DFT results

compound; case; theory; remark; relaxation energy (electron capture at charge +2) [eV]; mean phonon energy (electron capture at charge +2) [meV]; lower bound on the Huang Rhys factor (electron capture at charge +2); classical barrier to nonradiative capture (electron capture at charge +2) [eV]; emission peak if radiative (electron capture at charge +2) [eV]
wurtzite AlN; Mo interstitial (Mo_i); r2SCAN with HSE06 band edges; further charges may be stable; 0.63; 89; 7.1; 2.47; 2.49